CaIr₄Zr in F4̄3m / r²SCAN / λ at the reflectance dip: 740 nm / R_min at the reflectivity dip: 62 %